Calculated properties

Crystal, Space group, System, Method, Remark, Result
Tb4Co7Ge6, Im-3m, -, GGA-PBE, -, formation energy from the elements -0.53 eV per atom
GeSb4Te4, P-3m1, -, GGA-PBE, -, V/N 31.8 Å3/atom
Mn5Co3Si2, I41md, -, r2SCAN+rVV10, -, volumetric mass density 7.08 g cm⁻³; cohesive energy per atom 4.53 eV per atom; electronic DOS g(E_F) 0.39 per eV per atom
orthorhombic FeS2, -, under 15 GPa pressure, PBE0, "doubtful: the step to a band edge, which was taken from another method's bands, may not hold here", theoretical band gap 2.83 eV
CsAsF6, F-43m, -, HSE06 hybrid DFT, -, V/N 24.5 Å3/atom
Ba3BiI3, Pm-3m, -, GGA-PBE, -, formation energy from the elements -1.56 eV per atom
spinel Co2TiO4, Fd-3m, element: Co, r2SCAN+U+rVV10, -, principal EFG component V_zz at Co 10.48 10²¹ V/m²; cobalt quadrupole asymmetry parameter 0.04; ⁵⁹Co quadrupole coupling constant 106.48 MHz; highest ⁵⁹Co NQR frequency 22.81 MHz
LiSO3F, C2/m, -, r2SCAN meta-GGA, -, ε_inf 2.12